orthorhombic Zr3Li14K2O14 [Immm] by DFT (r2SCAN) => electron Frohlich coupling 3.38, electron polaron binding 233 meV, hole Frohlich coupling 6.56, mean longitudinal polar phonon 65 meV
orthorhombic LiSiB6 [Cmce] by DFT (r2SCAN) => electron Frohlich coupling 0.514, electron polaron binding 19 meV, electron polaron mass 0.61 m_e, hole Frohlich coupling 0.814, hole polaron binding 31 meV, hole polaron mass 1.6 m_e